At the r²SCAN level, Ruddlesden–Popper Ba3O7Zr2 shows a mean phonon frequency (Ba) of 99 cm-1, a mean phonon frequency (Zr) of 232 cm-1 and a mean phonon frequency (O) of 344 cm-1.

According to r²SCAN, AgF6Te [Fm-3m] has a mean phonon frequency (Ag) of 117 cm-1, a mean phonon frequency (Te) of 202 cm-1 and a mean phonon frequency (F) of 204 cm-1.